{"formula": "tetragonal Cd2TeSe", "sg": "No. 115", "xc": "GGA-PBEsol", "cell volume V [Å³]": 123.4, "number of formula units Z": 1, "volume per atom [Å³]": 30.85}
{"formula": "orthorhombic CuTcO4", "sg": "No. 63", "xc": "r²SCAN", "cell volume V [Å³]": 313.0, "number of formula units Z": 4, "volume per atom [Å³]": 13.04}
{"formula": "monoclinic TlPuCl4", "sg": "No. 15", "xc": "r2SCAN+rVV10", "cell volume V [Å³]": 727.7, "number of formula units Z": 4}
{"formula": "rhombohedral Sb2SSeTe", "sg": "No. 160", "xc": "PET-MAD-S 1.6+D3(BJ) (machine-learned potential)", "cell volume V (hexagonal axes) [Å³]": 417.0, "number of atoms in the cell": 15}
{"formula": "tetragonal Hf3Co4NiB2", "sg": "No. 127", "xc": "r²SCAN", "cell volume V [Å³]": 245.8, "number of atoms in the cell": 20}
{"formula": "monoclinic YScSi2O7", "sg": "No. 5", "xc": "GGA-PBE", "cell volume V [Å³]": 273.9, "number of formula units Z": 2, "volume per atom [Å³]": 12.45}
{"formula": "Ga3PAs2", "sg": "Cc", "xc": "PET-OMat-S+D3(BJ) (machine-learned potential)", "cell volume V [Å³]": 527.1, "number of atoms in the cell": 24}
{"formula": "FeNbO4", "sg": "C2/m", "xc": "HSE", "cell volume V [Å³]": 304.1, "number of formula units Z": 4, "volume per atom [Å³]": 12.67}
{"formula": "LiInGeO4", "sg": "Imma", "xc": "r²SCAN", "cell volume V (28 atoms) [Å³]": 319.8, "volume per atom [Å³]": 11.42}
{"formula": "NaSc3S4", "sg": "P63mc", "xc": "r2SCAN+rVV10", "cell volume V [Å³]": 299.4, "number of formula units Z": 2, "volume per atom [Å³]": 18.71}
{"formula": "ilmenite-type LiTaO3", "sg": "R-3", "xc": "r2SCAN+U", "cell volume V (hexagonal axes, Z = 6) [Å³]": 335.1}
{"formula": "orthorhombic ordered Zn0.25Hg0.75Se0.5Te0.5", "sg": "No. 35", "xc": "r²SCAN", "cell volume V [Å³]": 489.7, "number of atoms in the cell": 16, "volume per atom [Å³]": 30.61}
{"formula": "rhombohedral Na3Ag3Sb2", "sg": "No. 166", "xc": "r²SCAN", "cell volume V (hexagonal axes, 24 atoms) [Å³]": 620.6}
{"formula": "monoclinic Zr2Se", "sg": "No. 12", "xc": "r²SCAN", "cell volume V (Z = 8) [Å³]": 548.6}
{"formula": "rock salt CaS", "xc": "GGA-PBEsol", "cell volume V (8 atoms) [Å³]": 178.5, "volume per atom [Å³]": 22.32}
{"formula": "cubic Cs2SrMnBr6", "sg": "No. 225", "xc": "HSE", "cell volume V [Å³]": 1479, "number of formula units Z": 4, "volume per atom [Å³]": 36.96}